| Formula | Space group | Theory | Unit cell volume (Z = 1) [Å³] | Volume per atom [Å³] |
|---|---|---|---|---|
| Rh1 V5 Zn2 | P4̄m2 | MACE-MPA-0 (machine-learned potential) | 107.7 | 13.46 |